Calculated properties

triclinic Ag$_2$CrF$_6$ in No. 2 was studied in r2SCAN+U, where its heat capacity C$_v$ at 50 K equals 62.1 J/(mol K), its heat capacity C$_v$ at 100 K equals 114.3 J/(mol K), its heat capacity C$_v$ at 200 K equals 171.0 J/(mol K), its heat capacity C$_v$ at 298 K equals 195.3 J/(mol K), its heat capacity C$_v$ at 600 K equals 216.0 J/(mol K) and its heat capacity C$_v$ at 1000 K equals 221.4 J/(mol K).
Within r2SCAN+rVV10, CaAl2Si2-type BaMg2As2 in P-3m1 is found to have a heat capacity C$_v$ at 50 K of 37.0 J/(mol K), a heat capacity C$_v$ at 100 K of 78.5 J/(mol K), a heat capacity C$_v$ at 200 K of 109.0 J/(mol K), a heat capacity C$_v$ at 298 K of 117.0 J/(mol K), a heat capacity C$_v$ at 600 K of 122.5 J/(mol K) and a heat capacity C$_v$ at 1000 K of 124.0 J/(mol K).
cubic thulium nitride (TmN) in No. 225 was studied in r²SCAN, where its heat capacity C$_v$ at 50 K equals 8.6 J/(mol K), its heat capacity C$_v$ at 100 K equals 20.4 J/(mol K), its heat capacity C$_v$ at 200 K equals 34.6 J/(mol K), its heat capacity C$_v$ at 298 K equals 41.4 J/(mol K), its heat capacity C$_v$ at 600 K equals 47.4 J/(mol K) and its heat capacity C$_v$ at 1000 K equals 49.0 J/(mol K).
Within r²SCAN, tetragonal YPd$_2$Si$_2$ in No. 139 is found to have a heat capacity C$_v$ at 50 K of 32.0 J/(mol K), a heat capacity C$_v$ at 100 K of 71.0 J/(mol K), a heat capacity C$_v$ at 200 K of 103.5 J/(mol K), a heat capacity C$_v$ at 298 K of 114.0 J/(mol K), a heat capacity C$_v$ at 600 K of 122.0 J/(mol K) and a heat capacity C$_v$ at 1000 K of 123.5 J/(mol K).
tetragonal calcium squarate (CaC4O4) in No. 141 was studied in r²SCAN, where its heat capacity C$_v$ at 50 K equals 37.8 J/(mol K), its heat capacity C$_v$ at 100 K equals 77.4 J/(mol K), its heat capacity C$_v$ at 200 K equals 115.2 J/(mol K), its heat capacity C$_v$ at 298 K equals 138.6 J/(mol K), its heat capacity C$_v$ at 600 K equals 179.1 J/(mol K) and its heat capacity C$_v$ at 1000 K equals 202.5 J/(mol K).
cubic Cs$_4$HF$_3$ in No. 221 was studied in r2SCAN+rVV10, where its heat capacity C$_v$ at 50 K equals 100.0 J/(mol K), its heat capacity C$_v$ at 100 K equals 144.8 J/(mol K), its heat capacity C$_v$ at 200 K equals 171.2 J/(mol K), its heat capacity C$_v$ at 298 K equals 182.4 J/(mol K), its heat capacity C$_v$ at 600 K equals 193.6 J/(mol K) and its heat capacity C$_v$ at 1000 K equals 197.6 J/(mol K).
orthorhombic Sr$_2$Bi$_2$O$_7$ in No. 74 was studied in r²SCAN, where its heat capacity C$_v$ at 50 K equals 51 J/(mol K), its heat capacity C$_v$ at 100 K equals 113 J/(mol K), its heat capacity C$_v$ at 200 K equals 189 J/(mol K), its heat capacity C$_v$ at 298 K equals 226 J/(mol K), its heat capacity C$_v$ at 600 K equals 260 J/(mol K) and its heat capacity C$_v$ at 1000 K equals 268 J/(mol K).
Within r2SCAN+U, orthorhombic CaFeGaO$_4$ in No. 63 is found to have a heat capacity C$_v$ at 50 K of 18.9 J/(mol K), a heat capacity C$_v$ at 100 K of 53.9 J/(mol K), a heat capacity C$_v$ at 200 K of 105.7 J/(mol K), a heat capacity C$_v$ at 298 K of 133.7 J/(mol K), a heat capacity C$_v$ at 600 K of 162.4 J/(mol K) and a heat capacity C$_v$ at 1000 K of 170.1 J/(mol K).
Within r2SCAN+rVV10, orthorhombic RbSm$_2$Ag$_3$Se$_5$ in No. 63 is found to have a heat capacity C$_v$ at 50 K of 136 J/(mol K), a heat capacity C$_v$ at 100 K of 220 J/(mol K), a heat capacity C$_v$ at 200 K of 258 J/(mol K), a heat capacity C$_v$ at 298 K of 267 J/(mol K), a heat capacity C$_v$ at 600 K of 273 J/(mol K) and a heat capacity C$_v$ at 1000 K of 274 J/(mol K).
tetragonal Co$_2$O(PO$_4$) in No. 141 was studied in r2SCAN+U, where its heat capacity C$_v$ at 50 K equals 17.6 J/(mol K), its heat capacity C$_v$ at 100 K equals 56.0 J/(mol K), its heat capacity C$_v$ at 200 K equals 110.4 J/(mol K), its heat capacity C$_v$ at 298 K equals 140.0 J/(mol K), its heat capacity C$_v$ at 600 K equals 177.6 J/(mol K) and its heat capacity C$_v$ at 1000 K equals 190.4 J/(mol K).
Within r²SCAN, hexagonal gallium phosphite (Ga2(HPO3)3) in No. 176 is found to have a heat capacity C$_v$ at 50 K of 37 J/(mol K), a heat capacity C$_v$ at 100 K of 97 J/(mol K), a heat capacity C$_v$ at 200 K of 185 J/(mol K), a heat capacity C$_v$ at 298 K of 243 J/(mol K), a heat capacity C$_v$ at 600 K of 337 J/(mol K) and a heat capacity C$_v$ at 1000 K of 381 J/(mol K).
rhombohedral MgSc$_2$SnO$_6$ in No. 146 was studied in r²SCAN, where its heat capacity C$_v$ at 50 K equals 15 J/(mol K), its heat capacity C$_v$ at 100 K equals 59 J/(mol K), its heat capacity C$_v$ at 200 K equals 144 J/(mol K), its heat capacity C$_v$ at 298 K equals 188 J/(mol K), its heat capacity C$_v$ at 600 K equals 231 J/(mol K) and its heat capacity C$_v$ at 1000 K equals 243 J/(mol K).
Within r²SCAN, orthorhombic Ti$_2$Sn$_3$O$_{10}$ in No. 35 is found to have a heat capacity C$_v$ at 50 K of 30 J/(mol K), a heat capacity C$_v$ at 100 K of 99 J/(mol K), a heat capacity C$_v$ at 200 K of 213 J/(mol K), a heat capacity C$_v$ at 298 K of 278 J/(mol K), a heat capacity C$_v$ at 600 K of 344 J/(mol K) and a heat capacity C$_v$ at 1000 K of 363 J/(mol K).
cubic Ca$_4$Ta$_6$O$_{19}$ in No. 197 was studied in r²SCAN, where its heat capacity C$_v$ at 50 K equals 110 J/(mol K), its heat capacity C$_v$ at 100 K equals 246 J/(mol K), its heat capacity C$_v$ at 200 K equals 444 J/(mol K), its heat capacity C$_v$ at 298 K equals 554 J/(mol K), its heat capacity C$_v$ at 600 K equals 670 J/(mol K) and its heat capacity C$_v$ at 1000 K equals 702 J/(mol K).
orthorhombic TbCuB$_5$O$_{10}$ in No. 72 was studied in r²SCAN, where its heat capacity C$_v$ at 50 K equals 32 J/(mol K), its heat capacity C$_v$ at 100 K equals 92 J/(mol K), its heat capacity C$_v$ at 200 K equals 178 J/(mol K), its heat capacity C$_v$ at 298 K equals 240 J/(mol K), its heat capacity C$_v$ at 600 K equals 343 J/(mol K) and its heat capacity C$_v$ at 1000 K equals 389 J/(mol K).
Cs4MnSe4 in Ccce was studied in r2SCAN+rVV10, where its heat capacity C$_v$ at 50 K equals 146.7 J/(mol K), its heat capacity C$_v$ at 100 K equals 189.9 J/(mol K), its heat capacity C$_v$ at 200 K equals 212.4 J/(mol K), its heat capacity C$_v$ at 298 K equals 218.7 J/(mol K), its heat capacity C$_v$ at 600 K equals 223.2 J/(mol K) and its heat capacity C$_v$ at 1000 K equals 224.1 J/(mol K).